| Crystal | Space group | Theory | Result |
|---|---|---|---|
| LiGaSe$_{2}$ (lithium gallium selenide) | #122 | mBEEF | unit cell volume 374.4 Å³; number of atoms in the cell 16 |
| VRuCo2 | P4/mmm | r²SCAN | unit cell volume (4 atoms) 46.09 Å³ |
| Ba2As2S5 | Pca21 | r2SCAN+rVV10 | unit cell volume (Z = 8) 1906 Å³; volume per atom 26.47 Å³ |
| ScAg$_{2}$Al | #225 | r²SCAN | unit cell volume 282.2 Å³; number of atoms in the cell 16 |
| In3Al2As3P2 | R3m | PBE | unit cell volume (hexagonal axes) 775.2 Å³; number of atoms in the cell 30 |
| GdTaO$_{4}$ (gadolinium tantalate) | #88 | r²SCAN | unit cell volume (Z = 4) 306.5 Å³ |
| Sc2PbGe | Pm | PET-OMAD-S (machine-learned potential) | unit cell volume (4 atoms) 86.39 Å³ |
| PbAu$_{2}$O$_{5}$ | #74 | r2SCAN+rVV10 | unit cell volume 508.2 Å³; number of formula units Z 4; volume per atom 15.88 Å³ |
| hexagonal close-packed zirconium | - | PBEsol | unit cell volume (2 atoms) 44.91 Å³ |
| AgYF$_{4}$ | #123 | LDA | unit cell volume (Z = 1) 79.92 Å³; volume per atom 13.32 Å³ |
| Ga$_{4}$Sb$_{3}$As | #8 | PBE | unit cell volume 454.3 Å³; number of formula units Z 2 |
| CdGe$_{4}$Se$_{2}$Te$_{3}$ | #107 | LDA | unit cell volume 492.5 Å³; number of formula units Z 2; volume per atom 24.63 Å³ |
| RhCo3Ag3Pt | P-4m2 | PBEsol | unit cell volume (Z = 1) 110.7 Å³ |
| La$_{8}$O$_{10}$F$_{3}$ | #166 | r²SCAN | unit cell volume (hexagonal axes) 1031 Å³; number of formula units Z 3 |
| Mo$_{2}$HfCN$_{2}$ | #139 | PET-OMat-S (machine-learned potential) | unit cell volume 130.5 Å³; number of formula units Z 2 |
| ZnScGaS$_{3}$Te | #1 | MACE-MPA-0+D3(BJ) (machine-learned potential) | unit cell volume 171.9 Å³; number of atoms in the cell 7 |
| SrHfO$_{3}$ (strontium hafnate) | #63 | r²SCAN | unit cell volume (40 atoms) 547.2 Å³ |
| Ca$_{2}$RhP | #38 | r²SCAN | unit cell volume (8 atoms) 182.6 Å³ |
| SnSi$_{5}$ | #119 | PET-OMAD-S (machine-learned potential) | unit cell volume 265.3 Å³; number of formula units Z 2; volume per atom 22.11 Å³ |
| SrTa$_{7}$O$_{9}$ | #123 | HSE06 | unit cell volume (Z = 1) 213.7 Å³ |
| Zr$_{6}$NiRu$_{5}$ | #71 | r²SCAN | unit cell volume 413.3 Å³; number of atoms in the cell 24; volume per atom 17.22 Å³ |
| KLiSO$_{4}$ (lithium potassium sulfate) | #216 | HSE06 | unit cell volume (Z = 4) 447.1 Å³ |
| Ag$_{2}$HgGeSe$_{3}$S | #1 | r2SCANh | unit cell volume (Z = 1) 202.5 Å³ |
| Rb$_{2}$KCl$_{3}$ | #71 | r2SCAN+rVV10 | unit cell volume 402.0 Å³; number of formula units Z 2 |
| RhCuAl$_{2}$ | #123 | LDA | unit cell volume (4 atoms) 50.99 Å³ |
| Ca3PdGa3Ge2 | P-62m | MACE-MPA-0 (machine-learned potential) | unit cell volume 188.5 Å³; number of atoms in the cell 9; volume per atom 20.95 Å³ |
| PtGaGe | #216 | vdW-DF3-opt2 | unit cell volume (Z = 4) 215.9 Å³ |
| In$_{4}$Pb$_{3}$GeTe$_{4}$ | #8 | r2SCAN+rVV10 | unit cell volume (Z = 2) 865.1 Å³ |
| SrNbO$_{3}$ | #140 | r²SCAN | unit cell volume 262.0 Å³; number of formula units Z 4 |
| Zn2Te7O16 | C2 | HSE06 | unit cell volume (50 atoms) 852.5 Å³; volume per atom 17.05 Å³ |
| Mg$_{2}$YZn$_{4}$ | #139 | r2SCAN+rVV10+SOC | unit cell volume 251.4 Å³; number of formula units Z 2 |
| Ru$_{4}$Ni$_{2}$Pd$_{3}$ | #71 | r²SCAN | unit cell volume 240.1 Å³; number of atoms in the cell 18 |